Simulation summary

ordered Sn0.5Ge0.5Se (Pmn2_1) | r²SCAN+rVV10 | energy relative to the P21/c ordering 4.582 meV per atom